First-principles data

| crystal | symmetry | case | functional | remark | E_surf [J/m2] |
|---|---|---|---|---|---|
| BaNi2F6 | P-31m | (11-22) surface | r²SCAN+U | perhaps lowered by a distortion | 0.60 |